r2SCAN+rVV10 predicts that the 2D heterostructure HfS2/Cu2WS4 has an E_bind of 12.42 meV Å⁻², an interlayer distance of 3.253 angstrom and an interface dipole energy of 0.045 eV.